Ga5Al3As8 (space group #38) / M06-SX / computed band gap: 1.95 eV
Sr2Bi3 (space group Pnna) / HSE06 + spin-orbit coupling / undoped carriers of each sign (300 K): 9.5e+20 per cm³ / undoped carriers of each sign (600 K): 9.8e+20 per cm³ / undoped carriers of each sign (900 K): 1e+21 per cm³
KYSiS4 (space group #4), p-type conduction / r2SCAN + spin-orbit coupling / Seebeck coefficient at 900 K (doping 1e+18 per cm³): 778 μV/K / Seebeck coefficient at 900 K (doping 1e+19 per cm³): 579 μV/K / Seebeck coefficient at 900 K (doping 1e+20 per cm³): 382 μV/K / Seebeck coefficient at 900 K (doping 1e+21 per cm³): 188 μV/K
juangodoyite Na2Cu(CO3)2 (space group #14) / DFT (r2SCAN) / elastic constant (C44): 36.3 GPa / elastic constant (C55): 17.5 GPa / elastic constant (C66): 23.3 GPa / elastic constant (C15): -0.4 GPa / elastic constant (C25): 7.2 GPa / elastic constant (C35): 0.4 GPa
TlEr2Cu3S5 (space group #63) / DFT (r2SCAN) / bulk modulus: 65 GPa
Ba2PtGaN (space group #11) / r2SCAN+rVV10 / computed band gap: 0.00 eV
Bi2O2Se (space group #139) / an optimally tuned hybrid (PBE-based) / tuned share of exact exchange at short range: 20.6 % / spread of the Wannier function that it's tuned on: 3.92 Å²
amorphous SnO2-In2O3-GeO2-Al2O3 (26.2 mol% GeO2, 14.3 mol% In2O3 and 4.8 mol% Al2O3, balance SnO2) / r2SCAN+rVV10 (remark: a learned potential made the glass) / density: 5.93 g/cm³
K6CdO4 (space group P63mc) / DFT (r2SCAN) / elastic constant (C11): 62.0 GPa / elastic constant (C12): 30.9 GPa / elastic constant (C13): 24.9 GPa / elastic constant (C33): 64.3 GPa / elastic constant (C44): 17.6 GPa
Ba4Pd2Cu (space group Cm) / DFT (r2SCAN) / nearest neighbours (Pd–Cu): 2.74 Å / nearest neighbours (Pd–Pd): 3.10 Å / nearest neighbours (Ba–Cu): 3.18 Å / nearest neighbours (Ba–Pd): 3.20 Å
CsB2NbO6 (space group R-3m) / r2SCAN+D3(BJ)-ATM (remark: without LO-TO splitting) / highest zone-center phonon: 1219 cm⁻¹
Sr3Ga2P4 (space group #15), silicon substitutional on gallium / r2SCAN with HSE06 band edges / unpaired electrons (charge +1): 0.00 / unpaired electrons (charge 0): 1 / unpaired electrons (charge -1): 0.00